[DFT-r2SCAN] FeRh₅Zn₄ intermetallic (P4/mmm, no. 123): volume of the unit cell = 133.1 Å³, number of formula units Z = 1, volume per atom = 13.31 Å³
[DFT-r2SCAN] LaNi2Ga2 (I4/mmm): unit cell volume = 176.4 Å³, number of atoms in the cell = 10
[DFT-r2SCAN] monoclinic LaPt₂Ge₂ (P2₁/c, no. 14): volume of the conventional unit cell = 390.4 Å³, number of formula units Z = 4
[DFT-HSE06] tin carbide (Sn₃C) (R3̄m, no. 166): cell volume (hexagonal axes) = 542.1 Å³, number of formula units Z = 6
[DFT-PBEsol] lithium germanide (Li₃Ge₂) (P4/mbm, no. 127): cell volume V (Z = 2) = 165.4 Å³
[DFT-PBEsol] InGaS₂Se (Cm, no. 8): cell volume V = 242.9 Å³, number of formula units Z = 2
[DFT-r2SCAN] thallium silver copper fluoride (TlAgCu₂F₈) (I422, no. 97): unit cell volume (24 atoms) = 306.2 Å³
[DFT-PBE] ordered Li₀.₈Na₀.₂F (R3̄m, no. 166): cell volume V (hexagonal axes) = 277.0 Å³, number of atoms in the cell = 30
[DFT (LDA)] Hf₂CB (R3̄m, no. 166): unit-cell volume (hexagonal axes) = 152.2 Å³, number of formula units Z = 3
[rSCAN] bismuth antimonide (BiSb) (R3m, no. 160): cell volume (hexagonal axes, 6 atoms) = 206.6 Å³, volume per atom = 34.44 Å³
[DFT-HSE06] zinc beryllium sulfide (Zn₃BeS₄) (I4̄2m, no. 121): volume of the unit cell = 294.1 Å³, number of formula units Z = 2
[optPBE-vdW] NbAgCu₄ intermetallic (F4̄3m, no. 216): cell volume = 333.8 Å³, number of formula units Z = 4
[PET-OMAD-S (machine-learned potential)] InGaPSb (Pmm2, no. 25): unit cell volume = 213.6 Å³, number of atoms in the cell = 8
[PBE+D3(BJ)] WSTe (P-6m2): volume of the unit cell (Z = 2) = 123.2 Å³
[r2SCAN+D3(BJ)-ATM] AgCN (R3m) (remark: doubtful: it relaxed to a cell whose proportions differ from the given one's by over 8%): cell volume V (hexagonal axes, 9 atoms) = 155.5 Å³
[PET-MAD-S 1.6 (machine-learned potential)] Pd₂Na intermetallic (P6₃/mmc, no. 194): cell volume (Z = 8) = 426.0 Å³
[PET-OMat-S (machine-learned potential)] Rh₃ZnGa₂ intermetallic (P4/mmm, no. 123): unit cell volume (6 atoms) = 83.34 Å³, volume per atom = 13.89 Å³
[MACE-MPA-0 (machine-learned potential)] Co2IrSi3 (P4/mmm): unit cell volume = 68.56 Å³, number of formula units Z = 1
[DFT-PBEsol] CsO₃Br (R3m, no. 160): unit cell volume (hexagonal axes, 15 atoms) = 294.8 Å³
[r2SCAN+D3(BJ)] calcium gallium nitride (CaGaN) (P4/nmm, no. 129): volume of the unit cell (Z = 2) = 93.52 Å³, volume per atom = 15.59 Å³
[PET-OMAD-S+D3(BJ) (machine-learned potential)] Ga₄Te₂SeS (P3m1, no. 156): unit cell volume = 198.0 Å³, number of formula units Z = 1
[HISS] cesium copper fluoride (Cs₃CuF₆) (P1̄, no. 2): cell volume V (10 atoms) = 205.0 Å³, volume per atom = 20.50 Å³
[r2SCAN+rVV10] Ta₄WCr intermetallic (P4/mmm, no. 123): unit cell volume (Z = 1) = 98.55 Å³
[PET-OMat-S (machine-learned potential)] LaBiO₂Te (I4mm, no. 107): cell volume = 216.1 Å³, number of formula units Z = 2